According to r²SCAN, CsEu(SO$_{4}$)$_{2}$ (P$\bar{3}$, #147) has an average Bader volume of Cs of 37.0 Å^3, an average Bader volume of Eu of 15.8 Å^3, an average Bader volume of S of 3.6 Å^3 and an average Bader volume of O of 18.0 Å^3. At the r2SCAN+rVV10 level, C$_{9}$H$_{7}$Br$_{2}$NO$_{2}$ (Cc, #9) shows an average Bader volume of C of 9.0 Å^3, an average Bader volume of H of 5.5 Å^3, an average Bader volume of O of 14.8 Å^3, an average Bader volume of N of 22.6 Å^3 and an average Bader volume of Br of 33.0 Å^3. According to r²SCAN, La$_{2}$IrZn$_{3}$Ga$_{4}$ intermetallic (P$\bar{4}$m2, #115) has an average Bader volume of La of 22.4 Å^3, an average Bader volume of Ir of 24.5 Å^3, an average Bader volume of Zn of 16.9 Å^3 and an average Bader volume of Ga of 18.3 Å^3. At the r2SCAN+rVV10 level, GeTa2Te4 (P21/c) shows an average Bader volume of Ge of 17.7 Å^3, an average Bader volume of Ta of 15.0 Å^3 and an average Bader volume of Te of 34.2 Å^3.